Calculated properties

Within r²SCAN, the Mg2Ir3Sb (10-12) surface (space group P-3m1, #164) is found to have a work function Φ of 4.47 eV.

the Dy3Ag6Sn5 (0 1 1) surface (space group Immm, #71) was studied in r2SCAN+rVV10, where its work function Φ equals 4.30 eV.

The (010) surface of Mg2La3In4 (space group C2/m) (5.0 Å film) was studied in r2SCAN+D3(BJ), where its work function Φ equals 3.49 eV.

Within LDA, a sheet of OsOF3 (space group Cmcm, #63) (2 layers) is found to have a work function Φ of 7.91 eV.

The (01-18) surface of Ca4S3 (space group R-3m) was studied in r2SCAN+rVV10, where its work function Φ equals 2.30 eV.

Within BLYP, the TaPt2Ni (1 0 0) surface (space group Pmmn, #59) (4.4 Å film) is found to have a work function Φ of 4.63 eV.

Within r²SCAN, the AlB2-type HfB2 (10-11) surface (space group P6/mmm, #191) (terminated by B over Hf) is found to have a work function Φ of 4.28 eV. Measurements on HfB2 (P6/mmm) find a work function of 3.5 eV (thermionic emission).

A (100) film of Cu8Al (about 8 Å thick ({110} on the underlying cubic axes), with Ag for the outermost Cu) was studied in r²SCAN (remark: doubtful), where its work function Φ equals 4.18 eV.

the Nb5GeSb2 (1 0 1) surface (space group I4/mcm, #140) was studied in r2SCAN+rVV10, where its work function Φ equals 4.29 eV.

The (001) surface of Ta3NbB (space group Cmcm) was studied in r2SCAN+rVV10, where its work function Φ equals 3.77 eV.

the MnFeCo2 (1 0 0) surface (space group P4/mmm, #123) (terminated by 2 Co over MnFe) was studied in r²SCAN, where its work function Φ equals 3.94 eV.

the brownmillerite Ca2MnAlO5 (1 1 0) surface (terminated by CaO over 2 O) was studied in r²SCAN, where its work function Φ equals 4.61 eV.